Q: What does a photovoltaic cell's simulation (drift-diffusion, with HSE06's gap and AMSET on r²SCAN's bands) give for monoclinic Ga₂Se₃?
A: The power conversion efficiency under 405 nm laser illumination is 47.6 %, the fill factor under 405 nm laser illumination is 88 %, the short-circuit responsivity under a 405 nm laser is 326 mA/W and the open-circuit voltage under 405 nm laser illumination is 1.66 V.